Simulation summary

Li5TaO5 (C2/m, No. 12); r2SCAN; C11 177 GPa; C12 75.1 GPa; C13 32.0 GPa; C22 298 GPa; C23 51.5 GPa; C33 233 GPa
Pb4Ga4GeS12 (P-421c, No. 114); PBEsol; formation energy per atom -0.60 eV per atom
NiP2O6 (C2/c); r2SCAN+U; modulus of rigidity (G) 47.4 GPa; elastic modulus (E) 118 GPa; Poisson ratio 0.24; crystal density 3.46 g/cm³; bulk modulus of elasticity 74.8 GPa; A^U 0.54
La4YS4 (I4/m); r2SCAN+rVV10; real permittivity ε′ at 633 nm -3.6; ε2 at 633 nm 4.4